Calculated properties

Calculations on TaV2AuN (space group P4/mmm) with r2SCAN yield a states at the Fermi level per eV per atom of its element (Ta 5d) of 0.65, a states at the Fermi level per eV per atom of its element (V 3d) of 0.79, a states at the Fermi level per eV per atom of its element (Au 5d) of 0.14 and a states at the Fermi level per eV per atom of its element (N 2p) of 0.089.